{"compound": "Rb2UPuSe4", "space_group": "#10", "method": "r²SCAN+rVV10", "formation energy relative to the convex hull [meV atom⁻¹]": 0.0, "cohesive energy [eV/atom]": 4.50, "density of states at the Fermi level [per eV per atom]": 0.30, "Sommerfeld constant without mass enhancement [mJ/(mol K²)]": 5.60, "mass density [g/cm^3]": 6.31, "heat of formation with spin-orbit effects included [eV/atom]": -1.708}
{"compound": "YPd2GeSi", "space_group": "#107", "method": "DFT (r2SCAN)", "formation energy relative to the convex hull [meV atom⁻¹]": 0.0, "cohesive energy [eV/atom]": 5.08, "density of states at the Fermi level [per eV per atom]": 0.44, "Sommerfeld constant without mass enhancement [mJ/(mol K²)]": 5.25, "mass density [g/cm^3]": 7.62}
{"compound": "Ba2Ru3B5", "space_group": "#5", "method": "DFT (r2SCAN)", "formation energy relative to the convex hull [meV atom⁻¹]": 67, "cohesive energy [eV/atom]": 5.72, "density of states at the Fermi level [per eV per atom]": 0.32, "Sommerfeld constant without mass enhancement [mJ/(mol K²)]": 7.5, "mass density [g/cm^3]": 6.91}
{"compound": "Ce7Pt3", "space_group": "P63mc", "method": "DFT (r2SCAN)", "formation energy relative to the convex hull [meV atom⁻¹]": 0.0, "cohesive energy [eV/atom]": 5.23, "density of states at the Fermi level [per eV per atom]": 1.58, "Sommerfeld constant without mass enhancement [mJ/(mol K²)]": 37.3, "mass density [g/cm^3]": 9.13, "heat of formation with spin-orbit effects included [eV/atom]": -0.727}
{"compound": "La6Sn2C", "space_group": "Fm-3m", "method": "DFT (r2SCAN)", "formation energy relative to the convex hull [meV atom⁻¹]": 12, "cohesive energy [eV/atom]": 4.77, "density of states at the Fermi level [per eV per atom]": 0.71, "Sommerfeld constant without mass enhancement [mJ/(mol K²)]": 15.03, "mass density [g/cm^3]": 6.65}
{"compound": "PdIn2", "space_group": "I4/mcm", "method": "DFT (r2SCAN)", "formation energy relative to the convex hull [meV atom⁻¹]": 54, "cohesive energy [eV/atom]": 3.40, "density of states at the Fermi level [per eV per atom]": 0.38, "Sommerfeld constant without mass enhancement [mJ/(mol K²)]": 2.70, "mass density [g/cm^3]": 9.07}
{"compound": "Ti12ZnAl3", "space_group": "#123", "method": "DFT (r2SCAN)", "formation energy relative to the convex hull [meV atom⁻¹]": 23, "cohesive energy [eV/atom]": 4.51, "density of states at the Fermi level [per eV per atom]": 0.91, "Sommerfeld constant without mass enhancement [mJ/(mol K²)]": 34.1, "mass density [g/cm^3]": 4.54}
{"compound": "Li2TaO3", "space_group": "#71", "method": "DFT (r2SCAN)", "formation energy relative to the convex hull [meV atom⁻¹]": 100, "cohesive energy [eV/atom]": 5.84, "density of states at the Fermi level [per eV per atom]": 0.18, "Sommerfeld constant without mass enhancement [mJ/(mol K²)]": 2.58, "mass density [g/cm^3]": 7.38, "heat of formation with spin-orbit effects included [eV/atom]": -2.567}
{"compound": "Y3Zn2", "space_group": "P4/mmm", "method": "DFT (r2SCAN)", "formation energy relative to the convex hull [meV atom⁻¹]": 24, "cohesive energy [eV/atom]": 3.35, "density of states at the Fermi level [per eV per atom]": 1.01, "Sommerfeld constant without mass enhancement [mJ/(mol K²)]": 11.95, "mass density [g/cm^3]": 5.30}
{"compound": "B2 LuIr", "space_group": "Pm-3m", "method": "DFT (r2SCAN)", "formation energy relative to the convex hull [meV atom⁻¹]": 0.0, "cohesive energy [eV/atom]": 6.74, "density of states at the Fermi level [per eV per atom]": 0.31, "Sommerfeld constant without mass enhancement [mJ/(mol K²)]": 1.46, "mass density [g/cm^3]": 16.43, "heat of formation with spin-orbit effects included [eV/atom]": -1.007, "measured": "formation enthalpy = -171 kJ/mol (298 K, high temperature calorimetry)"}
{"compound": "LaCr2Si2C", "space_group": "#123", "method": "DFT (r2SCAN)", "formation energy relative to the convex hull [meV atom⁻¹]": 26, "cohesive energy [eV/atom]": 5.06, "density of states at the Fermi level [per eV per atom]": 0.45, "Sommerfeld constant without mass enhancement [mJ/(mol K²)]": 6.36, "mass density [g/cm^3]": 5.74}
{"compound": "Ta6Rh5Pt", "space_group": "#71", "method": "DFT (r2SCAN)", "formation energy relative to the convex hull [meV atom⁻¹]": 14, "cohesive energy [eV/atom]": 7.26, "density of states at the Fermi level [per eV per atom]": 0.67, "Sommerfeld constant without mass enhancement [mJ/(mol K²)]": 19.0, "mass density [g/cm^3]": 15.84, "heat of formation with spin-orbit effects included [eV/atom]": -0.548}